DFT results

compound, symmetry, case, theory, Seebeck coefficient with 10¹⁹ electrons per cm³ at 600 K from the bands alone [μV/K], conductivity mass with 10¹⁹ electrons per cm³ at 600 K [mₑ], complexity factor with 10¹⁹ electrons per cm³ at 600 K, peak power factor with electrons at 600 K for 10 fs [μW/(cm K²)], peak power factor with electrons at 600 K for 10 fs along the best axis [μW/(cm K²)], ratio of the best axis's peak power factor with electrons at 600 K to the worst axis's at that doping
Bi2Te3, Fddd, "temperature: 600, bands: hse06, doping: 19", "Boltzmann transport at a constant relaxation time (r2SCAN's bands fitted to HSE06's, without spin-orbit coupling)", -298, 0.10, 10.5, 34.7, 99.2, 1000